Simulation summary

crystal  symmetry  case  functional  result  experiment
ZnGa3Al2  P-1  -  DFT (r2SCAN)  reflectance (450 nm) 89 %; reflectance (550 nm) 86 %; reflectance (633 nm) 82 %; reflectance (650 nm) 82 %  -
Cl6CsCuV  C2, No. 5  -  r2SCAN+U+rVV10 shifted to the HSE06 gap  calculated onset above band gap 0.08 eV; onset of direct absorption at 10 per μm 4.05 eV; direct absorption at 589 nm 0.00 per μm; efficiency of an ideal solar cell 0.5 μm thick by direct absorption 8.8 %  -
HLiS  Ama2, No. 40  -  DFT (r2SCAN)  energy above hull 0.0 meV/atom; cohesive energy 3.16 eV/atom; density 1.41 g/cm³  HLiS (P42/mmc): density = 1.38 g/cm³
Au2KO4  I41/a, No. 88  -  DFT (r2SCAN)  resistivity times mean free path along worst axis 55.7 ×10⁻¹⁶ Ω m²; spin polarisation of current -100 %  -
Mo2NbSi2Zr  Pmn21, No. 31  -  PET-MAD-S 1.6 (machine-learned potential)  formation energy -0.67 eV per atom  -
AlAu2Ba6  Immm, No. 71  -  DFT (r2SCAN)  mean Bader basin volume (Ba) 37.9 Å³; mean Bader basin volume (Au) 41.9 Å³; mean Bader basin volume (Al) 60.1 Å³  -
La2MgY6  Pnnm, No. 58  -  DFT (r2SCAN)  electrons per atom (filled shells, La 5d) 2.7; band centre from the Fermi level (filled shells, La 5d) -1.04 eV; electrons per atom (filled shells, La 4f) 0.1; band centre from the Fermi level (filled shells, La 4f) -0.53 eV; electrons per atom (filled shells, Y 4d) 2.0; band centre from the Fermi level (filled shells, Y 4d) -0.92 eV  -
KLa5O13V2  C2/m, No. 12  -  DFT (r2SCAN)  bulk modulus 99 GPa  -
IrLiMnO6  C2, No. 5  -  DFT (r2SCAN)  mean electron effective mass 3.40 electron masses  -
TiCoGa  P-62m  -  DFT (r2SCAN)  magnetisation 0.032 T; spin polarisation at Fermi level 12 %  -
monoclinic O2Zr  P21/c, No. 14  Hf on the Zr site complexed with interstitial O  DFT (r2SCAN)  binding energy (positive if they attract) (Hf_Zr(0) + O_i(+2) → Hf_Zr–O_i(+2)) 0.00 eV; binding energy (positive if they attract) (Hf_Zr(0) + O_i(0) → Hf_Zr–O_i(0)) -0.04 eV; binding energy (positive if they attract) (Hf_Zr(0) + O_i(-2) → Hf_Zr–O_i(-2)) 0.00 eV  -
Rh2AuZn3  Cmmm  -  DFT (PBEsol)  bulk modulus 183 GPa  -
Si3W  Pmma, No. 51  -  PET-MAD, harmonic, on a structure that the potential relaxed and DFT didn't  lowest optical phonon at Γ (negative if imaginary) by a learned potential 42 cm⁻¹; highest phonon at Γ without the LO shift by a learned potential 519 cm⁻¹; lowest phonon among the waves that double the cell (negative if imaginary) by a learned potential 14 cm⁻¹; most imaginary phonon (negative, or 0 if there is none) by a learned potential 0 cm⁻¹; top of the phonon spectrum by a learned potential 519 cm⁻¹; mean phonon frequency by a learned potential 293 cm⁻¹  -
CsFH  C2/m, No. 12  -  HSE06+BSE  binding energy of the lowest direct exciton 1.327 eV; energy of the lowest bright exciton 6.035 eV; refractive index at 589 nm with excitons 1.609  -
Al6Mn  Cmcm, No. 63  Au on the Mn site, 1/4 substitution  DFT (PBEsol)  substitution energy 0.94 eV  -
Lu2O5Zn2  P42/m, No. 84  -  DFT (r2SCAN)  net magnetic moment 0.00 μB per atom  -